At the EAM (force field) level, Fe2CoNi4W in P4/mmm, #123 (1 + 1 superlattice) shows a c11 of 179.1 GPa, a c12 of 214.0 GPa, a c13 of 160.2 GPa, a c33 of 197.4 GPa and a c44 of 108.5 GPa.
According to rev-vdW-DF2, cupric oxide (CuO) in P3221, #154 (remark: doubtful: the cell is unstable against strain in DFT) has a c11 of 20.13 GPa, a c12 of 275.5 GPa, a c13 of 101.2 GPa, a c33 of 205.2 GPa and a c44 of -52.11 GPa.